{"formula": "monoclinic BaSrHf3S8", "sg": "Cm, monoclinic", "xc": "r2SCAN+D3(BJ)", "volume of the unit cell (26 atoms) [Å³]": 676.8}
{"formula": "hexagonal LiDyGe", "sg": "P-62m, hexagonal", "xc": "r2SCAN meta-GGA", "conventional cell volume [Å³]": 182.2, "number of atoms in the cell": 9, "volume per atom [Å³]": 20.24}
{"formula": "trigonal ZrGe2O6", "sg": "P-31m, trigonal", "xc": "r2SCAN meta-GGA", "unit cell volume [Å³]": 94.05, "number of atoms in the cell": 9, "volume per atom [Å³]": 10.45}
{"formula": "orthorhombic ordered Ba0.5Sr1.5Mg2Bi2S", "sg": "Amm2, orthorhombic", "xc": "SevenNet-l3i5 (machine-learned potential)", "unit cell volume (28 atoms) [Å³]": 851.5, "volume per atom [Å³]": 30.41}
{"formula": "monoclinic Ca2N2Se", "sg": "C2/c, monoclinic", "xc": "DFT (PBEsol)", "remark": "doubtful: two programs disagree under PBEsol", "volume of the unit cell [Å³]": 359.1, "number of atoms in the cell": 20, "volume per atom [Å³]": 17.95}
{"formula": "tetragonal CaPdGeSi2", "sg": "I4mm, tetragonal", "xc": "DFT-LDA", "unit cell volume [Å³]": 177.4, "number of atoms in the cell": 10}
{"formula": "tetragonal NaMg4PAs2", "sg": "P4/mmm, tetragonal", "xc": "MACE-MPA-0 (machine-learned potential)", "cell volume V [Å³]": 193.9, "number of atoms in the cell": 8}
{"formula": "monoclinic Al2PAs", "sg": "Cc, monoclinic", "xc": "GFN1-xTB (tight binding)", "unit cell volume [Å³]": 686.2, "number of formula units Z": 8, "volume per atom [Å³]": 21.44}
{"formula": "monoclinic ordered Ba0.5Ca0.5Ag2S2", "sg": "C2/m, monoclinic", "xc": "DFT (PBEsol)", "unit cell volume (20 atoms) [Å³]": 428.8}
{"formula": "CuAu-ordered Ga0.5Al0.5As", "sg": "P-4m2, tetragonal", "xc": "DFT-LDA", "unit-cell volume (4 atoms) [Å³]": 89.85}
{"formula": "LiNbO3-type LiTaO3", "xc": "r2SCAN50", "unit cell volume (hexagonal axes, Z = 6) [Å³]": 305.5}
{"formula": "Ti4In2NO", "sg": "P-3m1", "xc": "DFT (PBEsol)", "unit cell volume [Å³]": 112.0, "number of atoms in the cell": 8, "volume per atom [Å³]": 14.01}